## MoFe4Au (space group F-43m), +2% biaxial strain in the (001) plane, other dimensions held
PBEsol+DMFT results
electronic heat capacity coefficient γ: 98.82 mJ/(mol K²)